{"formula": "MoPd7", "sg": "#139", "xc": "r²SCAN", "atomic volume [Å³ per atom]": 14.9}
{"formula": "Fe6PtPdNi2", "sg": "#99", "case": "-4.5% (001) biaxial strain, out-of-plane dimension fixed", "xc": "r²SCAN", "total magnetic moment per atom [Bohr magnetons per atom]": 1.86}
{"formula": "Zr2Pt2AlSb", "sg": "I-42d", "xc": "r²SCAN", "max. EO coefficient rij [pm/V]": 0.27, "max. electro-optic FOM (n³r) [pm/V]": 17.1, "largest electro-optic n³r normalised to the permittivity along the field [pm/V]": 0.84}
{"formula": "Ti4V2O9", "sg": "Cc", "xc": "r2SCAN+U", "hole effective mass at 2° from the normal to the bc plane [m₀]": 4.7, "hole effective mass along the b axis [m₀]": 15, "hole effective mass mh* at 2° from [001] [m₀]": 17}
{"formula": "SrAg2P4O12", "sg": "#125", "case": "inner-shell 3d5/2 electrons of Ag atoms", "xc": "HSE06", "BE relative to the VBM [eV]": 364.23}
{"formula": "Lu5Si3C", "sg": "P63/mcm", "xc": "r²SCAN", "atomic volume [Å³ per atom]": 20.0}
{"formula": "Ni2ScSbO6", "sg": "#146", "xc": "GW (G0W0 from r2SCAN)", "theoretical smallest direct gap [eV]": 3.94, "theoretical band-gap energy (incl. SOC) [eV]": 3.91, "QP weight at the VBM": 0.70, "Z factor at the conduction band edge": 0.81}
{"formula": "SnGe4S3Te2", "sg": "#160", "case": "(11-20) face, 6.0 Å thin film", "xc": "PET-OMAD-S (machine-learned potential)", "surface energy per unit area [J/m^2]": 0.45}
{"formula": "BaAs2", "sg": "#7", "xc": "r2SCAN + spin-orbit coupling", "remark": "The undoped crystal's own electrons and holes change the coefficient by 10 μV/K or more up to 10¹⁹ per cm³ at 600 K and up to 10²⁰ at 900 K, and the second set's often at heavier doping and lower temperature too. Those values, of which some even have their sign reversed, hang on the gap, and on giving electrons and holes the same relaxation time. r2SCAN usually makes a gap too narrow. HSE06 gives these bands a gap of 0.82 eV", "intrinsic carrier concentration ni at T = 300 K [cm^-3]": 1.9e+15, "intrinsic carrier concentration ni at T = 600 K [cm^-3]": 1e+18, "intrinsic carrier concentration ni at T = 900 K [cm^-3]": 1.1e+19}
{"formula": "SrAl2S4", "sg": "Cccm", "xc": "HSEsol", "theoretical band-gap energy [eV]": 4.85}
{"formula": "Ti6P2O", "sg": "#12", "xc": "PBEsol", "atomic volume [Å³ per atom]": 13.4}
{"formula": "BaPt6Al12", "sg": "R-3m", "xc": "r²SCAN", "average Bader volume of Ba [Å³]": 26.3, "average Bader volume of Pt [Å³]": 34.1, "average Bader volume of Al [Å³]": 8.3}
{"formula": "Ta3W3Cr2", "sg": "#71", "xc": "MACE-MPA-0 (machine-learned potential)", "ΔHf [eV per atom]": -0.03}
{"formula": "C10H20N2O6", "sg": "#14", "xc": "r2SCAN + spin-orbit coupling", "spin-orbit-induced spin splitting in the valence band [meV]": 0.00, "VB spin-splitting coefficient α [eV Å]": 0.00, "conduction-band spin splitting [meV]": 0.00, "conduction band spin splitting parameter αc [eV Å]": 0.00}
{"formula": "Sr2GeSe4", "sg": "Ama2", "case": "Li on Sr's site, site 4b at 0.25 0.19 0.45, in the growth that favours it most", "xc": "r2SCAN+rVV10 with HSE06 band edges", "remark": "further charges may be stable", "midgap formation energy [eV]": 0.24}
{"formula": "C14H16N10O8S2", "sg": "#2", "xc": "HSE06", "theoretical smallest direct gap [eV]": 3.27, "theoretical band-gap energy (incl. SOC) [eV]": 3.12}
{"formula": "Cu3Ni4NbO12", "sg": "Im-3", "xc": "r2SCAN+U", "CIE L*": 51, "a*": 6, "CIELAB b*": -14, "CIELAB chroma C*": 15}
{"formula": "CuMg2InSe4", "sg": "#8", "case": "hole transport", "xc": "r2SCAN + spin-orbit coupling", "remark": "The undoped crystal's own electrons and holes change the coefficient by 10 μV/K or more up to 10¹⁸ per cm³ at 300 K, up to 10¹⁹ at 600 K and up to 10²⁰ at 900 K, and the second set's often at heavier doping and lower temperature too. Those values, of which some even have their sign reversed, hang on the gap, and on giving electrons and holes the same relaxation time. r2SCAN usually makes a gap too narrow. HSE06 gives these bands a gap of 1.02 eV", "(S²σ/τ)_max at T = 300 K [×10¹⁰ W/(m K² s)]": 12, "(S²σ/τ)_max at T = 600 K [×10¹⁰ W/(m K² s)]": 24, "(S²σ/τ)_max at T = 900 K [×10¹⁰ W/(m K² s)]": 33}
{"formula": "beta-gallium oxide", "sg": "#12", "case": "nearest-neighbor C_O–Si_Ga pair", "xc": "HSE06", "remark": "C_O–Si_Ga(+5) may not be converged", "metastable trap level Et − Ev (5+/4+) [eV]": 2.71, "metastable trap depth Ec − Et (5+/4+) [eV]": 1.47}
{"formula": "K3TeO3F3", "sg": "#146", "case": "(0001) in-plane biaxial strain of -3%", "xc": "SevenNet-l3i5+D3(BJ) (machine-learned potential)", "atomic volume [Å³ per atom]": 17.0}
{"formula": "monoclinic HfO2", "sg": "P21/c", "case": "vacancy of Hf next to a vacancy of O", "xc": "r²SCAN", "lowest total energy found for defects 3.57 Å apart minus that of the nearest pair in the -2 charge state [eV]": 1.64, "lowest total energy found for defects 3.73 Å apart minus that of the nearest pair in the -2 charge state [eV]": 2.01, "lowest total energy found for defects 3.92 Å apart minus that of the nearest pair in the -2 charge state [eV]": 1.81, "lowest total energy found for defects 4.28 Å apart minus that of the nearest pair in the -2 charge state [eV]": 1.93, "lowest total energy found for defects 4.52 Å apart minus that of the nearest pair in the -2 charge state [eV]": 1.75, "lowest total energy found for defects 4.87 Å apart minus that of the nearest pair in the -2 charge state [eV]": 1.76}
{"formula": "Ga2AsSb", "sg": "#156", "case": "ε_[11-20] = +2.4%, uniaxial", "xc": "MACE-MPA-0 (machine-learned potential)", "lowest ω_opt(Γ) (< 0 if imaginary) [1/cm]": 38.67}
{"formula": "BaCu2Zn3", "sg": "P6/mmm", "xc": "r2SCAN+rVV10", "total magnetic moment per atom [Bohr magnetons per atom]": 0.00}
{"formula": "K2Ti8O17", "sg": "#12", "xc": "r2SCAN shifted to the HSE06 gap", "refractive index n along [100] at λ = 589 nm": 2.07, "RI at 589 nm (along b)": 2.10, "refractive index at 589 nm normal to the ab plane": 2.25}
{"formula": "Ag2CuInF6", "sg": "#14", "xc": "HSE06", "theoretical smallest direct gap [eV]": 0.65}
{"formula": "wurtzite magnesium telluride", "sg": "#186", "measured": "band gap 3.49 eV (β, wurtzite, direct), density 3.85 g/cm³ (wurtzite)", "xc": "HSE06+D3", "theoretical smallest direct gap [eV]": 3.57, "volumetric mass density [g/cm³]": 3.94, "energy relative to competing phases [meV atom⁻¹]": 68}
{"formula": "HfTaV2O6", "sg": "#146", "xc": "BEEF-vdW", "remark": "not the ground state", "electronic DOS in a window of about ±0.2 eV centered on the Fermi energy [states/eV per atom]": 0.211, "spin polarization near EF [%]": -78.62, "largest atomic spin magnetic moment [Bohr magnetons]": 2.362}
{"formula": "PbSrSc4O8", "sg": "#162", "case": "in the BaSrSc4O8 lattice", "xc": "r²SCAN", "theoretical smallest valence-to-conduction band gap at the same k-point [eV]": 3.549}
{"formula": "K3TlSc2O6", "sg": "#12", "xc": "r²SCAN", "theoretical smallest direct gap [eV]": 2.91, "theoretical band-gap energy (incl. SOC) [eV]": 2.81}
{"formula": "InZrN2", "sg": "#227", "xc": "LDA", "remark": "doubtful: it includes the strain energy of another functional's geometry", "ΔE vs. P4/mmm order [meV atom⁻¹]": 50.19}
{"formula": "diamond (carbon)", "xc": "r²SCAN", "total magnetic moment per atom [Bohr magnetons per atom]": 0.00}
{"formula": "C15H10F5NO", "sg": "Cc", "xc": "r2SCAN+rVV10 shifted to the HSE06 gap", "direct absorption onset at α = 1 μm⁻¹ [eV]": 4.65, "theoretical absorption onset relative to the band gap [eV]": 0.02, "direct absorption onset at α = 10 μm⁻¹ [eV]": 4.71, "direct contribution to the absorption coefficient at 589 nm [per μm]": 0.00, "ideal solar conversion efficiency of a 0.5 micron thick PV cell without phonon-assisted absorption [%]": 0.0}